DFT results

cubic CrSbSe (P2_13, #198)
functional: r2SCAN meta-GGA
phonon free energy at 50 K: 30 meV/atom
phonon free energy at 100 K: 26 meV/atom
phonon free energy at 200 K: 7 meV/atom
phonon free energy at 298 K: -23 meV/atom
phonon free energy at 600 K: -158 meV/atom
phonon free energy at 1000 K: -396 meV/atom